DFT results

At the r²SCAN level, PtRhTaTi (I-4m2) shows a reflectance (450 nm) of 54 %, a reflectance (550 nm) of 59 %, a reflectance (633 nm) of 55 % and a reflectance (650 nm) of 54 %. According to r²SCAN, Cr3Fe (Cmmm) has a reflectance (450 nm) of 50 %, a reflectance (550 nm) of 51 %, a reflectance (633 nm) of 51 % and a reflectance (650 nm) of 51 %. At the r²SCAN level, MnNb2W (P4/mmm) shows a reflectance (450 nm) of 57 %, a reflectance (550 nm) of 59 %, a reflectance (633 nm) of 62 % and a reflectance (650 nm) of 62 %. At the r²SCAN level, L12 Pd3Sn shows a reflectance (450 nm) of 63 %, a reflectance (550 nm) of 68 %, a reflectance (633 nm) of 70 % and a reflectance (650 nm) of 69 %. According to r²SCAN, Ac2AuO2 (I4/mmm) has a reflectance (450 nm) of 18 %, a reflectance (550 nm) of 12 %, a reflectance (633 nm) of 6 % and a reflectance (650 nm) of 6 %. According to r²SCAN, Zr4InPN2 (P-6m2) has a reflectance (450 nm) of 52 %, a reflectance (550 nm) of 52 %, a reflectance (633 nm) of 53 % and a reflectance (650 nm) of 53 %. According to r²SCAN, Sr3Ag4Ga2 (C2/m) has a reflectance (450 nm) of 63 %, a reflectance (550 nm) of 63 %, a reflectance (633 nm) of 63 % and a reflectance (650 nm) of 64 %. According to r²SCAN, Mo4Ti3V (Immm) has a reflectance (450 nm) of 56 %, a reflectance (550 nm) of 60 %, a reflectance (633 nm) of 62 % and a reflectance (650 nm) of 62 %. At the r²SCAN level, HfPTi2 (Cmcm) shows a reflectance (450 nm) of 48 %, a reflectance (550 nm) of 48 %, a reflectance (633 nm) of 52 % and a reflectance (650 nm) of 52 %. According to r²SCAN, Ti3NiRh2GaAl2 (Amm2) has a reflectance (450 nm) of 57 %, a reflectance (550 nm) of 54 %, a reflectance (633 nm) of 55 % and a reflectance (650 nm) of 55 %. According to r²SCAN, Au6InZn (P4/mmm) has a reflectance (450 nm) of 55 %, a reflectance (550 nm) of 64 %, a reflectance (633 nm) of 71 % and a reflectance (650 nm) of 72 %. According to r²SCAN, CuNi6W (P4/mmm) has a reflectance (450 nm) of 66 %, a reflectance (550 nm) of 66 %, a reflectance (633 nm) of 67 % and a reflectance (650 nm) of 67 %. According to r²SCAN, Ba2CuMg6Zn (Fm-3m) has a reflectance (450 nm) of 60 %, a reflectance (550 nm) of 57 %, a reflectance (633 nm) of 56 % and a reflectance (650 nm) of 56 %. At the r²SCAN level, TbTl3 (Pm-3m) shows a reflectance (450 nm) of 65 %, a reflectance (550 nm) of 72 %, a reflectance (633 nm) of 75 % and a reflectance (650 nm) of 75 %. At the r2SCAN+rVV10 level, CsAuCl3 (Pm-3m) shows a reflectance (450 nm) of 5 %, a reflectance (550 nm) of 3 %, a reflectance (633 nm) of 41 % and a reflectance (650 nm) of 52 %. According to r²SCAN, CaAg8Zn2 (C2/m) has a reflectance (450 nm) of 76 %, a reflectance (550 nm) of 77 %, a reflectance (633 nm) of 76 % and a reflectance (650 nm) of 76 %. At the r2SCAN+rVV10 level, Se3Sr2Y (P-3m1) shows a reflectance (450 nm) of 12 %, a reflectance (550 nm) of 6 %, a reflectance (633 nm) of 6 % and a reflectance (650 nm) of 9 %. According to r²SCAN, PdSc2Si (Amm2) has a reflectance (450 nm) of 46 %, a reflectance (550 nm) of 53 %, a reflectance (633 nm) of 52 % and a reflectance (650 nm) of 52 %. At the r²SCAN level, MgPd3Sb (P2/m) shows a reflectance (450 nm) of 54 %, a reflectance (550 nm) of 57 %, a reflectance (633 nm) of 58 % and a reflectance (650 nm) of 59 %. According to r²SCAN, Pd2SiSr2 (C2/c) has a reflectance (450 nm) of 49 %, a reflectance (550 nm) of 56 %, a reflectance (633 nm) of 59 % and a reflectance (650 nm) of 59 %. At the r2SCAN+rVV10 level, ordered YTe0.8Se0.2 (I4/mmm) shows a reflectance (450 nm) of 17 %, a reflectance (550 nm) of 24 %, a reflectance (633 nm) of 45 % and a reflectance (650 nm) of 48 %. At the r²SCAN level, Cu6InZn6 (Immm) shows a reflectance (450 nm) of 76 %, a reflectance (550 nm) of 80 %, a reflectance (633 nm) of 80 % and a reflectance (650 nm) of 80 %. According to r²SCAN, AlC2Hf4O (P-6m2) has a reflectance (450 nm) of 44 %, a reflectance (550 nm) of 52 %, a reflectance (633 nm) of 56 % and a reflectance (650 nm) of 55 %. At the r²SCAN level, LaPd2PtSi (P4mm) shows a reflectance (450 nm) of 46 %, a reflectance (550 nm) of 45 %, a reflectance (633 nm) of 53 % and a reflectance (650 nm) of 55 %. According to r²SCAN, AuC2Hf4Si (P-6m2) has a reflectance (450 nm) of 46 %, a reflectance (550 nm) of 48 %, a reflectance (633 nm) of 45 % and a reflectance (650 nm) of 46 %. According to r²SCAN, LaSc2Se4 (Cmcm) has a reflectance (450 nm) of 30 %, a reflectance (550 nm) of 22 %, a reflectance (633 nm) of 19 % and a reflectance (650 nm) of 18 %. At the r2SCAN+rVV10 level, Ca2LaZn2Si2 (R-3m) shows a reflectance (450 nm) of 43 %, a reflectance (550 nm) of 46 %, a reflectance (633 nm) of 48 % and a reflectance (650 nm) of 48 %. At the r²SCAN level, Ge4Mn4YZr (P4/mmm) shows a reflectance (450 nm) of 45 %, a reflectance (550 nm) of 45 %, a reflectance (633 nm) of 48 % and a reflectance (650 nm) of 48 %. According to r²SCAN, GeN2Sc4Si (P-6m2) has a reflectance (450 nm) of 56 %, a reflectance (550 nm) of 52 %, a reflectance (633 nm) of 50 % and a reflectance (650 nm) of 50 %. At the r²SCAN level, Cu2Pd4Pt3 (C2/m) shows a reflectance (450 nm) of 66 %, a reflectance (550 nm) of 71 %, a reflectance (633 nm) of 74 % and a reflectance (650 nm) of 74 %. At the r²SCAN level, GaSnSr (P6_3/mmc) shows a reflectance (450 nm) of 54 %, a reflectance (550 nm) of 56 %, a reflectance (633 nm) of 53 % and a reflectance (650 nm) of 54 %. At the r²SCAN level, Ca3MgAu2 (Immm) shows a reflectance (450 nm) of 71 %, a reflectance (550 nm) of 68 %, a reflectance (633 nm) of 68 % and a reflectance (650 nm) of 67 %.